DFT results

PtCo$_{2}$Nb (P4/mmm); DFT (r2SCAN); elastic constant C12 185.4 GPa; elastic constant C13 171.8 GPa; elastic constant C33 348.8 GPa; elastic constant C44 172.5 GPa; largest spin moment on one atom 0.803 μB; Poisson's ratio (Hill average) 0.261
BiNa$_{2}$Tl (Pmmn); DFT (PBEsol) (remark: doubtful: the gap is so narrow that the bands may be inverted); hole mass (harmonic mean over directions) 0.280 m_e
ZrMnNa$_{2}$Se$_{4}$ (P2/m), neutral Na vacancy defect (Vac$_{\mathrm{Na}}$) (site 1 of 2), periodic cell with 32 atoms; DFT (PBEsol) (remark: not the ground state); theoretical gap between filled and empty levels 0.000 eV
Ga4SiGeTe2 (I-4); DFT (PBEsol); bulk modulus 54 GPa